DFT results

DFT (r2SCAN) gives Ag6SbAsS6 (space group R3) a d<sub>NN</sub>(As–S) of 2.29 Å, a d<sub>NN</sub>(Ag–S) of 2.44 Å and a d<sub>NN</sub>(Sb–S) of 2.47 Å. r2SCAN+rVV10 gives AcPdScTe<sub>3</sub> (space group #11) a d<sub>NN</sub>(Pd–Te) of 2.70 Å, a d<sub>NN</sub>(Sc–Te) of 2.81 Å and a d<sub>NN</sub>(Ac–Te) of 3.29 Å. DFT (r2SCAN) gives V2CuAl (space group P4/mmm) a d<sub>NN</sub>(Cu–Al) of 2.55 Å and a d<sub>NN</sub>(V–V) of 2.55 Å. DFT (r2SCAN) gives SrCa<sub>4</sub>Zn<sub>5</sub> (space group #123) a d<sub>NN</sub>(Ca–Zn) of 3.14 Å and a d<sub>NN</sub>(Sr–Zn) of 3.35 Å. DFT (r2SCAN) predicts that NaLiTi<sub>3</sub>O<sub>7</sub> (space group #69) has a d<sub>NN</sub>(Ti–O) of 1.84 Å, a d<sub>NN</sub>(Li–O) of 2.00 Å and a d<sub>NN</sub>(Na–O) of 2.29 Å. DFT (r2SCAN) predicts that MgHf<sub>2</sub>N<sub>3</sub> (space group #62) has a d<sub>NN</sub>(Hf–N) of 2.21 Å and a d<sub>NN</sub>(Mg–N) of 2.22 Å. DFT (r2SCAN) predicts that SrAg<sub>3</sub>Ge (space group #129) has a d<sub>NN</sub>(Ag–Ge) of 2.60 Å and a d<sub>NN</sub>(Sr–Ag) of 3.29 Å. DFT (r2SCAN) predicts that K<sub>2</sub>Hg(BrO<sub>3</sub>)<sub>2</sub>(NO<sub>3</sub>)<sub>2</sub> (space group #58) has a d<sub>NN</sub>(N–O) of 1.24 Å, a d<sub>NN</sub>(Br–O) of 1.64 Å, a d<sub>NN</sub>(Hg–O) of 2.42 Å and a d<sub>NN</sub>(K–O) of 2.75 Å.